{"compound": "BSe", "space_group": "P-3m1", "system": "sheet, 1 layer", "method": "HSE06+D3", "energy of cleavage [J/m^2]": 0.21}
{"compound": "Sc2Ni2Ga", "space_group": "Immm", "method": "PET-OMat-S (machine-learned potential)", "lowest zone-center optical phonon frequency (negative if imaginary) [cm^-1]": 99.76}
{"compound": "C12H12BF2N3O", "space_group": "P-1", "method": "r2SCAN+rVV10", "size of the O NMR quadrupolar coupling CQ [MHz]": 7.61, "highest pure quadrupole resonance frequency of oxygen [MHz]": 2.24}
{"compound": "CaMg2As2", "space_group": "P-3m1", "method": "r2SCAN", "ρ [g/cm3]": 3.41, "energy relative to competing phases [meV per atom]": -107, "cohesive energy [eV per atom]": 3.39, "experiment": "density = 3.4 g/cm³ (Al2CaSi2 type, X-ray density)"}
{"compound": "GeO2 (001)", "space_group": "C2/m", "system": "6.0 Å slab", "method": "SOGGA", "remark": "doubtful: it includes the strain energy of another functional's geometry", "surface energy γ [J/m^2]": 0.61}
{"compound": "AlI3", "space_group": "P21/c", "method": "LDA", "calculated band-gap energy [eV]": 2.81}
{"compound": "a-Al-Si-Ca-O (cation ratio Al:Si:Ca = 69:23:8)", "method": "r2SCAN+rVV10", "remark": "a learned potential made the glass", "mass density [g/cm3]": 2.95}
{"compound": "U2Mo", "space_group": "Fmmm", "method": "r2SCAN", "cell volume per atom [Å³/atom]": 18.8}
{"compound": "BaCaAg2Au2", "space_group": "P-3m1", "method": "r2SCAN", "PDOS(EF) of barium 5d orbitals per eV per atom of Ba": 0.42, "PDOS(EF) of calcium 3d orbitals per eV per atom of Ca": 0.23, "PDOS(EF) of silver 4d orbitals per eV per atom of Ag": 0.021, "PDOS(EF) of gold 5d orbitals per eV per atom of Au": 0.035}
{"compound": "Cs2HfO3", "space_group": "P21/c", "method": "LDA", "remark": "doubtful: it includes the strain energy of another functional's geometry", "ΔEf [eV per atom]": -2.63}
{"compound": "AgScP2Se6", "space_group": "P-31c", "method": "r2SCAN+rVV10", "per-atom electron population of the occupied Ag(4d) states": 9.9, "mean energy of the filled silver 4d states measured from the valence band edge [eV]": -3.03, "per-atom electron population of the occupied Sc(3d) states": 1.6, "mean energy of the filled scandium 3d states measured from the valence band edge [eV]": -2.52, "per-atom electron population of the occupied P(3p) states": 3.0, "per-atom electron population of the occupied Se(4p) states": 4.5}
{"compound": "Ba2Ag2SeTeBr2", "space_group": "P4mm", "method": "PBEsol", "remark": "doubtful", "⟨ε∞⟩": 7.175, "direction-averaged n(0)": 2.679}
{"compound": "Mg4TeSe3", "space_group": "Pm-3m", "system": "under biaxial strain of -1% in the (111) plane", "method": "HSE06", "lowest zone-center optical phonon frequency (negative if imaginary) [cm^-1]": 57.75}
{"compound": "TiCr2P3", "space_group": "Pm", "method": "r2SCAN", "minimum chromium–phosphorus bond distance d_min [Å]": 2.37, "minimum titanium–phosphorus bond distance d_min [Å]": 2.47}
{"compound": "ScMgZr2C", "space_group": "P4/mmm", "method": "r2SCAN", "CIELAB lightness L*": 75, "a*": -4, "colour coordinate b*": 2, "C*ab": 5}
{"compound": "Ba5MnN5", "space_group": "C2/m", "method": "r2SCAN", "CBM effective mass [m_e]": 5.30}
{"compound": "MgCd2ZnS4 (11-20)", "space_group": "R3m", "system": "10.0 Å slab", "method": "HISS", "calculated Eg (direct) [eV]": 3.527}
{"compound": "CoRuAs4", "space_group": "P2/m", "system": "double counting: fixed, bands: pbesol, kelvin: 600", "method": "PBEsol+DMFT at 600 K with a fixed double counting", "magnetic-ion contribution to the states at the poorer edge of the DMFT gap (0 if there is no gap or a wide band sets it) [%]": 0.00}
{"compound": "Ca3CoAl4O10", "space_group": "Pca21", "method": "r2SCAN+U", "E above hull [meV per atom]": 10, "ρ [g/cm3]": 3.23}
{"compound": "TlSn2Cl5", "space_group": "I4/mcm", "method": "r2SCAN+rVV10 shifted to the HSE06 gap", "direct-transition absorption onset at α = 1 × 10⁴ cm⁻¹ [eV]": 3.83, "calculated absorption onset relative to the band gap [eV]": 0.08, "direct-transition absorption onset at α = 10 × 10⁴ cm⁻¹ [eV]": 3.88, "α at 589 nm (direct transitions only) [per μm]": 0.00, "ideal PCE at 0.5 μm absorber thickness (direct transitions only) [%]": 0.2}
{"compound": "Rb3Na2GaF9", "space_group": "P-3m1", "method": "r2SCAN", "average QTAIM atomic volume of Rb [Å³]": 23.9, "average QTAIM atomic volume of Na [Å³]": 7.5, "average QTAIM atomic volume of Ga [Å³]": 6.4, "average QTAIM atomic volume of F [Å³]": 15.1}
{"compound": "TlMnVF6", "space_group": "C2", "method": "r2SCAN+U", "electric field gradient Vzz at Tl [×10²¹ V/m²]": -4.68, "Tl-site field-gradient asymmetry parameter": 0.11, "electric field gradient Vzz at Mn [×10²¹ V/m²]": 2.29, "Mn-site field-gradient asymmetry parameter": 0.43, "size of the Mn NMR quadrupolar coupling CQ [MHz]": 18.2, "highest pure quadrupole resonance frequency of manganese [MHz]": 5.29}
{"compound": "Cu2InAlS4", "space_group": "I-42m", "system": "V_Cu", "method": "r2SCAN with HSE06 band edges", "trap level Et − Ev (0/-) [eV]": 0.14, "trap depth Ec − Et (0/-) [eV]": 1.62}
{"compound": "Hf2TaCu", "space_group": "P4/mmm", "method": "PBEsol", "ΔEf [eV per atom]": -0.01}